{"compound": "Sr4RhNbO8", "space_group": "Cmmm", "system": "holes", "method": "r2SCAN with spin–orbit coupling", "maximum PF/τ at room temperature [×10¹⁰ W/(m K² s)]": 9.5, "maximum PF/τ at 600 K [×10¹⁰ W/(m K² s)]": 15, "maximum PF/τ at 900 K [×10¹⁰ W/(m K² s)]": 17}
{"compound": "zinc beryllium telluride ZnBeTe₂", "space_group": "P-4m2", "system": "electron carriers", "method": "HSE06 with spin–orbit coupling", "maximum PF/τ at room temperature [×10¹⁰ W/(m K² s)]": 14, "maximum PF/τ at 600 K [×10¹⁰ W/(m K² s)]": 48, "maximum PF/τ at 900 K [×10¹⁰ W/(m K² s)]": 94}
{"compound": "Sr₃Ca₂Si₂N₆", "space_group": "C2/c", "system": "electron carriers", "method": "r2SCAN with spin–orbit coupling", "maximum PF/τ at room temperature [×10¹⁰ W/(m K² s)]": 2.7}
{"compound": "calcium titanium sulfide CaTiS₃", "space_group": "Pnma", "system": "p-type transport", "method": "r2SCAN with spin–orbit coupling", "remark": "The undoped crystal's own electrons and holes change the coefficient by 10 μV/K or more up to 10¹⁸ per cm³ at 600 K and up to 10¹⁹ at 900 K, and the second set's often at heavier doping and lower temperature too. Those values, of which some even have their sign reversed, hang on the gap, and on giving electrons and holes the same relaxation time. r2SCAN usually makes a gap too narrow. HSE06 gives these bands a gap of 1.00 eV", "maximum PF/τ at room temperature [×10¹⁰ W/(m K² s)]": 6.9, "maximum PF/τ at 600 K [×10¹⁰ W/(m K² s)]": 23, "maximum PF/τ at 900 K [×10¹⁰ W/(m K² s)]": 39}
{"compound": "β-La2WO6", "space_group": "P212121", "system": "holes", "method": "r2SCAN with spin–orbit coupling", "remark": "The holes are so heavy that they may hop rather than move in bands, which the calculation assumes", "maximum PF/τ at room temperature [×10¹⁰ W/(m K² s)]": 4.5, "maximum PF/τ at 600 K [×10¹⁰ W/(m K² s)]": 4.5, "maximum PF/τ at 900 K [×10¹⁰ W/(m K² s)]": 4.8}
{"compound": "RbTl(SO₄)₂", "space_group": "R32", "system": "electron carriers", "method": "r2SCAN with spin–orbit coupling", "maximum PF/τ at room temperature [×10¹⁰ W/(m K² s)]": 3.7, "maximum PF/τ at 600 K [×10¹⁰ W/(m K² s)]": 5.1, "maximum PF/τ at 900 K [×10¹⁰ W/(m K² s)]": 4.6}
{"compound": "Ca₂BiSbO₆", "space_group": "R3", "system": "p-type transport", "method": "r2SCAN with spin–orbit coupling", "maximum PF/τ at room temperature [×10¹⁰ W/(m K² s)]": 22, "maximum PF/τ at 600 K [×10¹⁰ W/(m K² s)]": 30, "maximum PF/τ at 900 K [×10¹⁰ W/(m K² s)]": 30}
{"compound": "ScNbIr2Sb2", "space_group": "Pmn21", "system": "holes", "method": "HSE06 with spin–orbit coupling", "maximum PF/τ at room temperature [×10¹⁰ W/(m K² s)]": 6.3, "maximum PF/τ at 600 K [×10¹⁰ W/(m K² s)]": 12, "maximum PF/τ at 900 K [×10¹⁰ W/(m K² s)]": 17}
{"compound": "La₄TiO₄Se₄", "space_group": "C2/m", "system": "p-type transport", "method": "r2SCAN with spin–orbit coupling", "remark": "The undoped crystal's own electrons and holes change the coefficient by 10 μV/K or more up to 10¹⁸ per cm³ at 600 K and up to 10¹⁹ at 900 K, and the second set's often at heavier doping and lower temperature too. Those values, of which some even have their sign reversed, hang on the gap, and on giving electrons and holes the same relaxation time. r2SCAN usually makes a gap too narrow. HSE06 gives these bands a gap of 1.42 eV", "maximum PF/τ at room temperature [×10¹⁰ W/(m K² s)]": 14, "maximum PF/τ at 600 K [×10¹⁰ W/(m K² s)]": 19, "maximum PF/τ at 900 K [×10¹⁰ W/(m K² s)]": 20}
{"compound": "rubidium zinc iodide Rb₂ZnI₄", "space_group": "P2₁/m", "system": "p-type transport", "method": "HSE06 with spin–orbit coupling", "maximum PF/τ at room temperature [×10¹⁰ W/(m K² s)]": 6.3, "maximum PF/τ at 600 K [×10¹⁰ W/(m K² s)]": 16, "maximum PF/τ at 900 K [×10¹⁰ W/(m K² s)]": 20}
{"compound": "barium magnesium hafnium oxide BaMg₂Hf₂O₇", "space_group": "I4/mmm", "system": "electron carriers", "method": "HSE06 with spin–orbit coupling", "maximum PF/τ at room temperature [×10¹⁰ W/(m K² s)]": 8.7, "maximum PF/τ at 600 K [×10¹⁰ W/(m K² s)]": 21, "maximum PF/τ at 900 K [×10¹⁰ W/(m K² s)]": 43}
{"compound": "rubidium potassium palladium fluoride RbK₂PdF₅", "space_group": "P4/mbm", "system": "electron carriers", "method": "HSE06 with spin–orbit coupling", "remark": "The electrons are so heavy that they may hop rather than move in bands, which the calculation assumes", "maximum PF/τ at room temperature [×10¹⁰ W/(m K² s)]": 4.2, "maximum PF/τ at 600 K [×10¹⁰ W/(m K² s)]": 2.5, "maximum PF/τ at 900 K [×10¹⁰ W/(m K² s)]": 1.7}
{"compound": "Cs₂PdI₂Br₄", "space_group": "I4/mmm", "system": "electron carriers", "method": "r2SCAN with spin–orbit coupling", "remark": "The undoped crystal's own electrons and holes change the coefficient by 10 μV/K or more up to 10¹⁸ per cm³ at 600 K and up to 10¹⁹ at 900 K, and the second set's often at heavier doping and lower temperature too. Those values hang on the gap, and on giving electrons and holes the same relaxation time. r2SCAN usually makes a gap too narrow. HSE06 gives these bands a gap of 1.02 eV", "maximum PF/τ at room temperature [×10¹⁰ W/(m K² s)]": 15, "maximum PF/τ at 600 K [×10¹⁰ W/(m K² s)]": 42, "maximum PF/τ at 900 K [×10¹⁰ W/(m K² s)]": 63}
{"compound": "CaAlO(BO₃)", "space_group": "Ccc2", "system": "electron carriers", "method": "r2SCAN with spin–orbit coupling", "maximum PF/τ at room temperature [×10¹⁰ W/(m K² s)]": 3.0, "maximum PF/τ at 600 K [×10¹⁰ W/(m K² s)]": 8.4, "maximum PF/τ at 900 K [×10¹⁰ W/(m K² s)]": 15}
{"compound": "BaSbF₅", "space_group": "Pbcm", "system": "p-type transport", "method": "r2SCAN with spin–orbit coupling", "maximum PF/τ at room temperature [×10¹⁰ W/(m K² s)]": 5.4, "maximum PF/τ at 600 K [×10¹⁰ W/(m K² s)]": 9.5, "maximum PF/τ at 900 K [×10¹⁰ W/(m K² s)]": 12}
{"compound": "Y₂Ti₂O₅S₂", "space_group": "I4/mmm", "system": "p-type transport", "method": "r2SCAN with spin–orbit coupling", "remark": "The undoped crystal's own electrons and holes change the coefficient by 10 μV/K or more up to 10¹⁸ per cm³ at 900 K, and the second set's often at heavier doping and lower temperature too. Those values hang on the gap, and on giving electrons and holes the same relaxation time. r2SCAN usually makes a gap too narrow. HSE06 gives these bands a gap of 1.91 eV", "maximum PF/τ at room temperature [×10¹⁰ W/(m K² s)]": 5.6, "maximum PF/τ at 600 K [×10¹⁰ W/(m K² s)]": 22, "maximum PF/τ at 900 K [×10¹⁰ W/(m K² s)]": 41}